Simulation summary

1. Mn₂IrGa (P4/mmm): DFT-r2SCAN wavelength (dip in reflectance) 480 nm, reflectance (dip in reflectance) 49 %
2. YCuAuGe₂ (I-4m2): DFT-r2SCAN daylight through a 10 nm film 31 %, width of hyperbolic range 0.08 eV, mean interband ε2 from 800 to 2500 nm 33
3. RbNa₅Be₈O₁₁ (P-1): DFT-r2SCAN elastic constant (C44) 26.8 GPa, elastic constant (C55) 21.8 GPa, elastic constant (C66) 58.6 GPa, elastic constant (C14) 0.6 GPa, elastic constant (C15) -15.0 GPa, elastic constant (C16) 8.1 GPa
4. ordered Rb₀.₅K₀.₅Te (P-62m): r2SCAN+rVV10 density 3.55 g/cm³, energy above competing phases 28 meV/atom, cohesive energy 2.69 eV/atom
5. ZrTiCoPd (P4mm): DFT-r2SCAN volume 15.8 Å³ per atom
6. Pt2Mo-type VNi₂ (Immm), (001) plane strained biaxially by -2.4%, remaining dimensions unchanged: PET-OMAD-S (machine-learned potential) (remark: without LO-TO splitting) highest zone-center phonon frequency 306 cm⁻¹
7. Ba₄Ge₃O₁₀ (I4/mmm), -0.75% [110] uniaxial strain: PET-MAD-S 1.6+D3(BJ) (machine-learned potential) energy relative to the unstrained cell 0.650 meV/atom, uniaxial stress, positive in tension -2.105 GPa
8. alpha-BaCu₂Se₂, antisite Cu on the Ba sublattice, at the chemical potential limit most favorable to the defect: r2SCAN with HSE06 band edges formation energy with Fermi level in mid gap 0.27 eV
9. BiSbSSe₂ (C2/m): rVV10 formation energy -0.35 eV per atom
10. Rb2PbSnCl6 (P21/c): r2SCAN+rVV10 energy above hull 32 meV/atom, cohesive energy 3.33 eV/atom, density 3.69 g/cm³, formation energy with spin-orbit coupling -1.690 eV/atom
11. YPt₄GaAl₂ (R-3m): DFT-r2SCAN shear modulus 63.7 GPa, Young's modulus 167 GPa, Poisson ratio 0.31, density 12.2 g/cm³, hydrostatic bulk modulus 143 GPa, universal anisotropy index 0.27
12. Ta₅Au₃ (P4/mmm), constrained to the Zr₅Au₃ lattice: DFT-HSE06 theoretical band gap 0.00 eV